* cubic CuAgAuGa (F-43m, No. 216): r²SCAN reflectance (450 nm) 47 %, reflectance (550 nm) 31 %, reflectance (633 nm) 89 %, reflectance (650 nm) 90 %
* hexagonal V₂InC (P6₃/mmc, No. 194): r²SCAN reflectance (450 nm) 51 %, reflectance (550 nm) 52 %, reflectance (633 nm) 55 %, reflectance (650 nm) 55 %
* tetragonal Zr₂FeIr (P4/mmm, No. 123): r²SCAN reflectance (450 nm) 48 %, reflectance (550 nm) 50 %, reflectance (633 nm) 51 %, reflectance (650 nm) 52 %
* orthorhombic K (elemental potassium) (Cmcm, No. 63): r²SCAN reflectance (450 nm) 88 %, reflectance (550 nm) 92 %, reflectance (633 nm) 93 %, reflectance (650 nm) 93 %
* tetragonal RhPdGaAl (P4mm, No. 99): r²SCAN reflectance (450 nm) 35 %, reflectance (550 nm) 44 %, reflectance (633 nm) 51 %, reflectance (650 nm) 53 %
* MgRhPdSn (F-43m): r²SCAN reflectance (450 nm) 31 %, reflectance (550 nm) 41 %, reflectance (633 nm) 43 %, reflectance (650 nm) 46 %
* tetragonal Zr₃Rh₂Ag (P4/mmm, No. 123): r²SCAN reflectance (450 nm) 30 %, reflectance (550 nm) 48 %, reflectance (633 nm) 65 %, reflectance (650 nm) 67 %
* HoCuGe (P63/mmc): r²SCAN reflectance (450 nm) 37 %, reflectance (550 nm) 52 %, reflectance (633 nm) 62 %, reflectance (650 nm) 61 %
* orthorhombic Sr₂Pd₅Sn₄ (Fmmm, No. 69): r²SCAN reflectance (450 nm) 41 %, reflectance (550 nm) 44 %, reflectance (633 nm) 51 %, reflectance (650 nm) 52 %
* monoclinic MgZnAl₃ (P2₁/m, No. 11): r²SCAN reflectance (450 nm) 86 %, reflectance (550 nm) 85 %, reflectance (633 nm) 84 %, reflectance (650 nm) 84 %
* orthorhombic LaYbSe₃ (Cmcm, No. 63): r2SCAN+rVV10 reflectance (450 nm) 24 %, reflectance (550 nm) 23 %, reflectance (633 nm) 22 %, reflectance (650 nm) 21 %
* tetragonal Mg₄In₄Sn (I4/mmm, No. 139): r²SCAN reflectance (450 nm) 87 %, reflectance (550 nm) 86 %, reflectance (633 nm) 84 %, reflectance (650 nm) 84 %
* orthorhombic YPtSn₄ (Cmcm, No. 63): r²SCAN reflectance (450 nm) 63 %, reflectance (550 nm) 63 %, reflectance (633 nm) 65 %, reflectance (650 nm) 65 %
* CsCl-type NdCd: r²SCAN reflectance (450 nm) 46 %, reflectance (550 nm) 52 %, reflectance (633 nm) 54 %, reflectance (650 nm) 54 %
* zircon-type EuCrO₄: r²SCAN reflectance (450 nm) 16 %, reflectance (550 nm) 15 %, reflectance (633 nm) 13 %, reflectance (650 nm) 13 %
* Pd6GaBi (P4/mmm): r²SCAN reflectance (450 nm) 66 %, reflectance (550 nm) 67 %, reflectance (633 nm) 67 %, reflectance (650 nm) 66 %
* tetragonal Er₂Au₂In (P4/mbm, No. 127): r²SCAN reflectance (450 nm) 47 %, reflectance (550 nm) 51 %, reflectance (633 nm) 68 %, reflectance (650 nm) 68 %
* rhombohedral Nb₃Mo₄ (R-3, No. 148): r²SCAN reflectance (450 nm) 58 %, reflectance (550 nm) 56 %, reflectance (633 nm) 58 %, reflectance (650 nm) 59 %
* monoclinic Sc₃PTe₂ (C2/c, No. 15): r²SCAN reflectance (450 nm) 32 %, reflectance (550 nm) 27 %, reflectance (633 nm) 23 %, reflectance (650 nm) 23 %
* tetragonal NbNiIrAl (I-4m2, No. 119): r²SCAN reflectance (450 nm) 50 %, reflectance (550 nm) 54 %, reflectance (633 nm) 59 %, reflectance (650 nm) 60 %
* tetragonal Pt₃Ag₂ (I4/mmm, No. 139): r²SCAN reflectance (450 nm) 61 %, reflectance (550 nm) 69 %, reflectance (633 nm) 70 %, reflectance (650 nm) 71 %
* monoclinic Sr₂PdPt₂ (C2/c, No. 15): r²SCAN reflectance (450 nm) 43 %, reflectance (550 nm) 46 %, reflectance (633 nm) 47 %, reflectance (650 nm) 47 %
* tetragonal NbNi₆Zn (P4/mmm, No. 123): r²SCAN reflectance (450 nm) 62 %, reflectance (550 nm) 65 %, reflectance (633 nm) 69 %, reflectance (650 nm) 70 %
* YSb2 (Pnma): r2SCAN+rVV10 reflectance (450 nm) 59 %, reflectance (550 nm) 53 %, reflectance (633 nm) 49 %, reflectance (650 nm) 49 %